DFT results

According to DD-RSH-CAM, O vacancy in Ba3SrTi4O12 (I4mm) (site 8c at 0.25 0.25 0.48) (remark: further charges may be stable; By its imaginary polar vibration the perfect crystal would distort at 0 K, and these numbers are for the undistorted form) has an E_ZPL (hole capture, initial charge +1) of 3.54 eV, a d_FC (hole capture, initial charge state +1) of 0.99 eV, a mean phonon energy of the q → q + 1 hole-capture transition with q = +1 of 91 meV, a lower-bound Huang-Rhys factor for capture of a hole by the defect with charge +1 of 10.9 and a PL peak position for radiative hole capture by the +1 charge state of 2.55 eV.